First-principles data

| crystal | space group | theory | G-modulus [GPa] | modulus of elasticity [GPa] |
|---|---|---|---|---|
| NaPt6Zn4In | P4/mmm | r²SCAN | 60 | 161 |